[DFT (r2SCAN)] HgZn4S2Te3 (space group Cm): cell volume V (20 atoms) = 518.0 Å³
[BEEF-vdW] monoclinic Ca2HfNbN4 (space group P2/m): cell volume V (Z = 1) = 101.6 Å³, volume per atom = 12.70 Å³
[DFT (r2SCAN)] tetragonal SrGa2Te4 (space group I422): cell volume V = 469.4 Å³, number of atoms in the cell = 14, volume per atom = 33.53 Å³
[PET-OMat-S (machine-learned potential)] tetragonal ScNi2Zn (space group P4/mmm): cell volume V (4 atoms) = 55.57 Å³
[r²SCAN+rVV10] tetragonal Zr5TaSi4 (space group P4/m): cell volume V (10 atoms) = 180.5 Å³
[DFT (r2SCAN)] tetragonal Sr2CuSIF2 (space group P4/nmm): cell volume V (Z = 2) = 299.9 Å³, volume per atom = 21.42 Å³
[DFT (r2SCAN)] orthorhombic PuPO (space group Cmcm): cell volume V (12 atoms) = 198.2 Å³
[MACE-MPA-0 (machine-learned potential)] tetragonal La2PdCu (space group P4/mmm): cell volume V = 99.03 Å³, number of atoms in the cell = 4
[r²SCAN+rVV10] Cd3O(OH)4 (space group P-3m1): cell volume V = 125.0 Å³, number of atoms in the cell = 12
[hybrid DFT (HSE06)] orthorhombic ScTaO4 (space group Pmn21): cell volume V (Z = 2) = 232.8 Å³, volume per atom = 19.40 Å³
[PET-OMat-S+D3(BJ) (machine-learned potential)] trigonal Ca3Ag3As2P (space group P3): cell volume V (18 atoms) = 363.2 Å³
[DFT (r2SCAN)] tetragonal LaPd2AsP (space group P4/nmm): cell volume V = 188.1 Å³, number of formula units Z = 2, volume per atom = 18.81 Å³
[DFT (r2SCAN)] tetragonal BaTe3 (space group P-421m): cell volume V (8 atoms) = 289.7 Å³
[DFT (r2SCAN)] rhombohedral MgSi4C4 (space group R-3m): cell volume V (hexagonal axes) = 292.9 Å³, number of formula units Z = 3
[r²SCAN+rVV10] trigonal Mn2TlAsTe (space group P3m1): cell volume V = 132.6 Å³, number of atoms in the cell = 5, volume per atom = 26.52 Å³
[GFN1-xTB (tight binding)] orthorhombic Ga4NAs3 (space group Amm2): cell volume V = 337.5 Å³, number of atoms in the cell = 16
[MS0] orthorhombic Ta3Ru (space group Immm): cell volume V (Z = 2) = 131.4 Å³
[DFT (r2SCAN)] B2 CaPd: cell volume V = 43.41 Å³, number of atoms in the cell = 2, volume per atom = 21.71 Å³
[r²SCAN+rVV10] Ba3Bi2O (space group Pbam): cell volume V = 840.2 Å³, number of formula units Z = 4
[MACE-MPA-0 (machine-learned potential)] monoclinic Ag7AuIn2Sb (space group Cm): cell volume V (Z = 2) = 429.6 Å³
[DFT (r2SCAN)] cubic Cr3Al2C (space group P4132): cell volume V = 290.9 Å³, number of formula units Z = 4
[BEEF-vdW] cubic Hf4C (space group Pm-3m): cell volume V (Z = 1) = 94.87 Å³
[DFT (r2SCAN)] GeIrO3 (space group P21/c): cell volume V (Z = 16) = 826.4 Å³
[HSE06+D3(BJ)] monoclinic C4Te6 (space group P21/c) (remark: doubtful: it relaxed to a cell whose proportions differ from the given one's by over 8%): cell volume V = 491.3 Å³, number of formula units Z = 2
[DFT (PBEsol)] monoclinic SnSi7GeC (space group Cm): cell volume V = 380.9 Å³, number of atoms in the cell = 20, volume per atom = 19.05 Å³
[GFN1-xTB (tight binding)] rhombohedral SnGe (space group R-3m): cell volume V (hexagonal axes) = 343.7 Å³, number of atoms in the cell = 12, volume per atom = 28.64 Å³
[DFT (r2SCAN)] monoclinic In15SnO24 (space group C2): cell volume V = 1054 Å³, number of atoms in the cell = 80
[MACE-MPA-0 (machine-learned potential)] monoclinic MgCuInTe2S (space group Cm): cell volume V = 346.7 Å³, number of atoms in the cell = 12
[DFT (r2SCAN)] tetragonal Sr2Zn3InGa4 (space group P-4m2): cell volume V (Z = 1) = 210.9 Å³
[vdW-DF2] tetragonal CaMg2Ag2 (space group I4/mmm): cell volume V (Z = 2) = 245.6 Å³
[DFT (PBEsol)] BaMoWO6 (space group P-31m): cell volume V = 273.6 Å³, number of atoms in the cell = 18, volume per atom = 15.20 Å³
[DFT (r2SCAN)] W3Cu2Al4 (space group C2/m): cell volume V (Z = 2) = 256.7 Å³